Computed values

OsBe₃Mn₄Ti₈ (Pm3̄m, #221) | DFT-PBE | volume of the unit cell (16 atoms) 213.8 Å³ | volume per atom 13.36 Å³
CoCuAl (F-43m) | SOGGA | unit cell volume (12 atoms) 162.2 Å³
ZrLiCsTe₃ (Cmcm, #63) | DFT-r2SCAN | conventional cell volume 814.6 Å³ | number of atoms in the cell 24 | volume per atom 33.94 Å³
Ta2NiIr (P4/mmm) | DFT-r2SCAN | volume of the unit cell (4 atoms) 59.88 Å³
ScGe₂AsI₂ (P3m1, #156) | r²SCAN+rVV10 | volume of the unit cell 177.1 Å³ | number of atoms in the cell 6
InGa5Al2N8 (Cm) | DFT-PBE | cell volume (32 atoms) 383.0 Å³ | volume per atom 11.97 Å³
CuSrBaAsO (Cm, #8) | r²SCAN+D4 | volume of the conventional unit cell 906.4 Å³ | number of formula units Z 8
Cs6Rb2HfSnO8 (P1) | DFT-r2SCAN | unit cell volume (18 atoms) 455.4 Å³ | volume per atom 25.30 Å³
Zr₂SOH₂Br₂ (Pm, #6) | rev-vdW-DF2 | unit-cell volume 136.8 Å³ | number of atoms in the cell 8
LuCsC₂O₆ (C2/c, #15) | DFT-PBEsol | cell volume V 602.7 Å³ | number of atoms in the cell 40
Ca₇TeBr₁₂ (R3̄, #148) | r²SCAN+rVV10 | cell volume V (hexagonal axes) 2028 Å³ | number of formula units Z 3 | volume per atom 33.80 Å³
IrFe₂YB₂ (R3̄m, #166) | DFT-r2SCAN | unit cell volume (hexagonal axes) 657.7 Å³ | number of atoms in the cell 54 | volume per atom 12.18 Å³
Sn₄RuIr₃La₂Ca₂ (Fmm2, #42) | PET-MAD-S 1.6 (machine-learned potential) | unit cell volume 1159 Å³ | number of atoms in the cell 48 | volume per atom 24.14 Å³
Se (Pm3̄m, #221) | vdW-DF3-opt1 | unit cell volume 22.13 Å³ | number of atoms in the cell 1 | volume per atom 22.13 Å³
Ta₃I₄Cl₃ (Pa3̄, #205) | rev-vdW-DF2 | unit-cell volume 2311 Å³ | number of formula units Z 8
Cu₂BaSe₂ (I4/mmm, #139) | MACE-MPA-0 (machine-learned potential) | unit-cell volume 223.6 Å³ | number of atoms in the cell 10